{"compound": "MgNiPt2", "space_group": "P4/mmm", "method": "r2SCAN", "width of hyperbolic range [eV]": 0.00, "mean interband ε2 from 800 to 2500 nm": 63}
{"compound": "Pd2AgAu5", "space_group": "Pbam", "method": "r2SCAN", "width of hyperbolic range [eV]": 0.00, "mean interband ε2 from 800 to 2500 nm": 15}
{"compound": "Ni8P", "space_group": "I4/mmm", "method": "r2SCAN", "width of hyperbolic range [eV]": 0.00, "mean interband ε2 from 800 to 2500 nm": 53}
{"compound": "Ca3Pd2Au", "space_group": "Cmmm", "method": "r2SCAN", "width of hyperbolic range [eV]": 0.00, "mean interband ε2 from 800 to 2500 nm": 32}
{"compound": "SrPt4Ge2", "space_group": "P42/mnm", "method": "r2SCAN", "width of hyperbolic range [eV]": 0.00, "mean interband ε2 from 800 to 2500 nm": 32}
{"compound": "Ba2Au3Ga4Si", "space_group": "P-4m2", "method": "r2SCAN", "width of hyperbolic range [eV]": 0.00, "mean interband ε2 from 800 to 2500 nm": 44}
{"compound": "Ni5ZnAl2", "space_group": "I4/mmm", "method": "r2SCAN", "width of hyperbolic range [eV]": 0.00, "mean interband ε2 from 800 to 2500 nm": 36}
{"compound": "Mg3HfRh4", "space_group": "P4/mmm", "method": "r2SCAN", "width of hyperbolic range [eV]": 0.00, "mean interband ε2 from 800 to 2500 nm": 29}